spinel cadmium chromium sulfide (space group Fd3̄m) was studied in RPBE, where its formation energy equals -0.69 eV/atom.
Within r2SCAN+U, BaMn₂O(AsO₄)₂ (space group C2) is found to have a formation energy of -1.99 eV/atom.
Within r2SCAN+U+rVV10, K₂MnSnI₆ (space group R3̄) is found to have a formation energy of -1.04 eV/atom.
PdAu₅Zn₄ (space group P4/mmm) was studied in r2SCAN, where its formation energy equals -0.22 eV/atom.
Zr₄CO (space group Pnc2) was studied in r2SCAN, where its formation energy equals -1.31 eV/atom.
Rb2S5 (space group P212121) was studied in r2SCAN, where its formation energy equals -0.72 eV/atom.
Within MS1, Sc₂Au₄Cu₂B (space group I4/mmm) (remark: doubtful: it includes the strain energy of another functional's geometry) is found to have a formation energy of -0.34 eV/atom.
PbZn2SnSe4 (space group Pmmm) was studied in revTPSS (remark: doubtful: it includes the strain energy of another functional's geometry), where its formation energy equals -0.35 eV/atom.
cubic tin monophosphide was studied in r2SCAN, where its formation energy equals 0.00 eV/atom.
Within r2SCAN, Zr₁₂InSn₃ (space group P4/mmm) is found to have a formation energy of -0.37 eV/atom.
Within r2SCAN, HfTiSbP (space group P6₃mc) is found to have a formation energy of -1.06 eV/atom.
BiCuP₂S₆ (space group R3̄) was studied in r2SCAN+rVV10, where its formation energy equals -0.35 eV/atom.
Ti6NiRh5 (space group Immm) was studied in r2SCAN, where its formation energy equals -0.71 eV/atom.
Within r2SCAN, α-trisodium phosphate (space group P4̄2₁c) is found to have a formation energy of -2.37 eV/atom. Measurements on it find a formation enthalpy of -460 kcal/mol (298 K).
Bi2O(SeO4)2 (space group P-1) was studied in r2SCAN, where its formation energy equals -0.95 eV/atom.
Within r2SCAN, the random-alloy phase of PbₓTi₁₋ₓO₂ (x = 0.738) (space group P4₂/mnm) is found to have a formation energy of -1.54 eV/atom.
PdAgAuAl (space group P4mm) was studied in r2SCAN, where its formation energy equals -0.44 eV/atom.
Within LDA, HfIr₈ (space group I4/mmm) (remark: doubtful: it includes the strain energy of another functional's geometry) is found to have a formation energy of -0.26 eV/atom.
Within PBEsol, SrPt₂O₆ (space group P3̄1m) is found to have a formation energy of -1.12 eV/atom.
Cs₂Hg₃Cl₈ (space group C2/m) was studied in r2SCAN+rVV10, where its formation energy equals -1.30 eV/atom.
CaNiAgGe₂ (space group I4̄m2) was studied in r2SCAN, where its formation energy equals -0.34 eV/atom.
Y₂NiZnC (space group P4/mmm) was studied in r2SCAN, where its formation energy equals -0.38 eV/atom.
Within PBEsol, Sr4Sn3O10 (space group I4/mmm) is found to have a formation energy of -2.39 eV/atom.
Within rSCAN, K₃Tl₂Br₅ (space group I4/mmm) (remark: doubtful: it includes the strain energy of another functional's geometry) is found to have a formation energy of -1.65 eV/atom.